Calculated properties

SrNdAlGeO6 [C2/c]
functional: r²SCAN
conventional cell volume: 432.8 Å³
number of formula units Z: 4

SrHf2N3 [P-3m1]
functional: r²SCAN
volume of the conventional unit cell: 79.62 Å³
number of atoms in the cell: 6
volume per atom: 13.27 Å³